First-principles data

- B2Ir3La (P6/mmm): PBEsol with spin–orbit coupling room-temperature resistivity 48.0 uOhm cm
- CaAg2 (Imma): r²SCAN room-temperature resistivity 7.7 uOhm cm
- hcp Mg, ε_[11-20] = -1.2%, uniaxial: r²SCAN room-temperature resistivity 4.1 uOhm cm; vs experiment: unstrained Mg (HCP, P63/mmc): resistivity 4.5 μΩ cm (298 K)
- Al8Fe4Y (I4/mmm): PBEsol room-temperature resistivity 22.0 uOhm cm
- As2FeNiSr (I-4m2): PBEsol room-temperature resistivity 77.0 uOhm cm
- HfNW (P31m): r²SCAN room-temperature resistivity 40.0 uOhm cm
- Ag3PdTi4 (P4/mmm): r²SCAN room-temperature resistivity 40.5 uOhm cm
- NbP2Zr (R3m): r²SCAN room-temperature resistivity 43.7 uOhm cm
- C3Ti2V (Immm): r²SCAN room-temperature resistivity 27.4 uOhm cm
- MoSiTa2 (P4_2/mmc): r²SCAN room-temperature resistivity 50.3 uOhm cm
- Sc3Ir2In3 (P-62m): PBEsol room-temperature resistivity 24.0 uOhm cm
- CaTbPt6 (P4/mmm): r²SCAN room-temperature resistivity 17.0 uOhm cm
- B6Co20Mn3 (Fm-3m): PBEsol room-temperature resistivity 140.0 uOhm cm
- AgAl2Cu2 (Cm): r²SCAN room-temperature resistivity 8.4 uOhm cm
- HfRh4Zn2Si (P4/mmm): PBEsol room-temperature resistivity 15.7 uOhm cm
- GaMgSrZn2 (Imm2): PBEsol room-temperature resistivity 17.2 uOhm cm
- Fe2NiSi (F-43m): PBEsol room-temperature resistivity 11.0 uOhm cm
- Ir2RuW (Cmcm): PBEsol room-temperature resistivity 11.2 uOhm cm
- B6Ti4Zn (Cmmm): r²SCAN room-temperature resistivity 18.8 uOhm cm